First-principles data

Y2In3BN6 [Cm]
functional: DFT-PBEsol
volume of the conventional unit cell: 343.1 Å³
number of atoms in the cell: 24

AlNbO2Se2 [Cmmm]
functional: DFT-PBEsol
volume of the conventional unit cell: 182.9 Å³
number of atoms in the cell: 12